Task: estimate the r²SCAN result for Cu2AsS4 (I-42m).
Answer: imaginary dielectric function ε2 (interband only) at 3 eV 3.8 and imaginary dielectric function ε2 (interband only) at 5 eV 5.1